Task: estimate the a photodiode's simulation (drift-diffusion, with G0W0's gap, HSE06's carriers and r2SCAN+rVV10's spectrum) result for Tl4Ge8S3 (space group R-3m) (wavelength: 850, thickness: 1500, diameter: 20, bias: 2, gap: G0W0, bands: hse06).
Answer: photodiode f_3dB 12.70 GHz, QE at 850 nm 98 %, bandwidth-efficiency product 12.50 GHz and saturation photocurrent per unit area 1466.1 A/cm²

Task: estimate the r2SCAN+rVV10 shifted to the HSE06 gap result for TlKB2Br8 (space group R-3, #148).
Answer: long-wavelength index of refraction 1.87, ion-clamped dielectric constant 3.48, refractive index at 589 nm 1.91, long-wavelength birefringence 0.006, Δn at 589 nm 0.008 and Abbe number 31

Task: estimate the r2SCAN+rVV10 result for C16H30N2O4 (space group C2, #5).
Answer: K/G 1.98, longitudinal sound velocity 3.84 km/s, transverse sound velocity 2.11 km/s, average elastic wave velocity v_m 2.35 km/s, Debye temp. 347 K and minimum lattice thermal conductivity κ_min 1.1 W/mK

Q: What does HSE06 hybrid DFT give for TaN (space group P6_3/mmc, #194)?
A: The E_form is -1.20 eV/atom.
In the lab, TaN (phase not stated) shows a formation enthalpy of -1.31 eV/atom (298 K).

Q: What does HSE06 hybrid DFT give for the (0001) surface of Ni2GeB2O6 (space group R-3, #148) (terminated by half a plane of Ge, with BO3 beneath, from the bulk band edges)?
A: The VBM depth below vacuum is 6.11 eV.

Q: What does HSE06 hybrid DFT give for cubic PdK2Br6?
A: The calculated band gap is 1.19 eV.

Q: What does r2SCAN+rVV10 give for PNH3F5 (space group P2_1/c, #14)?
A: The EFG V_zz (P) is -1.02 ×10²¹ V/m², the asymmetry parameter η of the P EFG tensor is 0.52, the EFG V_zz (N) is -0.93 ×10²¹ V/m², the asymmetry parameter η of the N EFG tensor is 0.15, the abs(C_Q) for N is 0.458 MHz and the maximum nitrogen nuclear quadrupole resonance (NQR) frequency is 0.361 MHz.

Task: estimate the r2SCAN meta-GGA result for Pt7CoSi2 (space group I4/mmm, #139).
Answer: E_form -0.50 eV/atom

Task: estimate the HSE06 + SOC result for p-type carriers in HfSrSiO5 (space group C2/c, #15).
Answer: thermoelectric power at 300 K and a carrier density of 1e+18 cm⁻³ 720 uV/K, thermoelectric power at 300 K and a carrier density of 1e+19 cm⁻³ 521 uV/K, thermoelectric power at 300 K and a carrier density of 1e+20 cm⁻³ 322 uV/K and thermoelectric power at 300 K and a carrier density of 1e+21 cm⁻³ 117 uV/K

Q: What does HSE06 hybrid DFT give for PdLaSi (space group I4_1md, #109) (uniaxial ε_[110] = +2.25%, ε_⊥ = 0)?
A: The density of electronic states g(E) within roughly 0.2 eV on either side of the Fermi level is 0.463 states/eV per atom, the strain energy E_s is 4.741 meV per atom and the σ (uniaxial, tension positive) is 2.923 GPa.

Task: estimate the r2SCAN shifted to the HSE06 gap result for TaLaO4 (space group P2/c, #13).
Answer: direct absorption edge (α = 1 μm⁻¹) 5.85 eV, calculated E_onset − E_g 0.30 eV, direct absorption edge (α = 10 μm⁻¹) 6.09 eV, α at 589 nm (direct transitions only) 0.00 per μm and ideal PCE at 0.5 μm absorber thickness (direct transitions only) 0.0 %

Q: What does r2SCAN meta-GGA give for CeB3H12 (space group Fm-3c, #226)?
A: The Ce 5d PDOS per atom integrated over occupied states is 1.4, the mean energy of the filled cerium 5d states measured from the valence band edge is -4.90 eV, the Ce 4f PDOS per atom integrated over occupied states is 1.2, the mean energy of the filled cerium 4f states measured from the valence band edge is -0.33 eV, the B 2p PDOS per atom integrated over occupied states is 2.6 and the mean energy of the filled boron 2p states measured from the valence band edge is -3.92 eV.